Task: estimate the r²SCAN result for Ca2IrSi3 [Fmmm].
Answer: ε_2 at 3 eV excluding the intraband (Drude) term 11 and ε_2 at 5 eV excluding the intraband (Drude) term 5.4

Task: estimate the r²SCAN+rVV10 result for Pd1 S2 Se4 Ta2 [C2/m].
Answer: ε_2 at 3 eV excluding the intraband (Drude) term 10 and ε_2 at 5 eV excluding the intraband (Drude) term 11

Task: estimate the r²SCAN result for LaCoRhAs2 [P4/nmm].
Answer: ε_2 at 0.5 eV excluding the intraband (Drude) term 35, ε_2 at 0.75 eV excluding the intraband (Drude) term 29, ε_2 at 1 eV excluding the intraband (Drude) term 23, ε_2 at 1.25 eV excluding the intraband (Drude) term 28, ε_2 at 1.5 eV excluding the intraband (Drude) term 26 and ε_2 at 2 eV excluding the intraband (Drude) term 15

Task: estimate the r²SCAN result for Ti6RuTe2 [P-62m].
Answer: ε_2 at 0.5 eV excluding the intraband (Drude) term 51, ε_2 at 0.75 eV excluding the intraband (Drude) term 46, ε_2 at 1 eV excluding the intraband (Drude) term 46, ε_2 at 1.25 eV excluding the intraband (Drude) term 34, ε_2 at 1.5 eV excluding the intraband (Drude) term 28 and ε_2 at 2 eV excluding the intraband (Drude) term 22

Task: estimate the r²SCAN+rVV10 result for CaNiBi2 [P4/nmm].
Answer: ε_2 at 0.5 eV excluding the intraband (Drude) term 67, ε_2 at 0.75 eV excluding the intraband (Drude) term 45, ε_2 at 1 eV excluding the intraband (Drude) term 21, ε_2 at 1.25 eV excluding the intraband (Drude) term 17, ε_2 at 1.5 eV excluding the intraband (Drude) term 13 and ε_2 at 2 eV excluding the intraband (Drude) term 8.1

Task: estimate the r²SCAN result for Ag1 Al3 Au4 Ca2 [P-4m2].
Answer: ε_2 at 0.5 eV excluding the intraband (Drude) term 96, ε_2 at 0.75 eV excluding the intraband (Drude) term 49, ε_2 at 1 eV excluding the intraband (Drude) term 31, ε_2 at 1.25 eV excluding the intraband (Drude) term 28, ε_2 at 1.5 eV excluding the intraband (Drude) term 25 and ε_2 at 2 eV excluding the intraband (Drude) term 11

Q: What does r²SCAN give for Co1 Ni9 Ti2 [P4/mmm]?
A: The ε_2 at 3 eV excluding the intraband (Drude) term is 20 and the ε_2 at 5 eV excluding the intraband (Drude) term is 7.1.

Q: What does r²SCAN give for Al1 C2 S1 V4 [P-6m2]?
A: The ε_2 at 0.5 eV excluding the intraband (Drude) term is 50, the ε_2 at 0.75 eV excluding the intraband (Drude) term is 53, the ε_2 at 1 eV excluding the intraband (Drude) term is 39, the ε_2 at 1.25 eV excluding the intraband (Drude) term is 33, the ε_2 at 1.5 eV excluding the intraband (Drude) term is 24 and the ε_2 at 2 eV excluding the intraband (Drude) term is 16.

Task: estimate the r²SCAN result for Y6Pd2Zn [Immm].
Answer: ε_2 at 0.5 eV excluding the intraband (Drude) term 52, ε_2 at 0.75 eV excluding the intraband (Drude) term 49, ε_2 at 1 eV excluding the intraband (Drude) term 40, ε_2 at 1.25 eV excluding the intraband (Drude) term 32, ε_2 at 1.5 eV excluding the intraband (Drude) term 24 and ε_2 at 2 eV excluding the intraband (Drude) term 18

Task: estimate the r²SCAN result for Cu1 Ga1 Ti2 [P4/mmm].
Answer: ε_2 at 0.5 eV excluding the intraband (Drude) term 32, ε_2 at 0.75 eV excluding the intraband (Drude) term 30, ε_2 at 1 eV excluding the intraband (Drude) term 31, ε_2 at 1.25 eV excluding the intraband (Drude) term 32, ε_2 at 1.5 eV excluding the intraband (Drude) term 24 and ε_2 at 2 eV excluding the intraband (Drude) term 16

Q: What does r²SCAN give for Al1 Ga5 Sc1 [P4/mmm]?
A: The ε_2 at 3 eV excluding the intraband (Drude) term is 16 and the ε_2 at 5 eV excluding the intraband (Drude) term is 7.1.

Task: estimate the r²SCAN+rVV10 result for La4 N2 Sb3 Sr2 [I4/mmm].
Answer: ε_2 at 3 eV excluding the intraband (Drude) term 11 and ε_2 at 5 eV excluding the intraband (Drude) term 8.3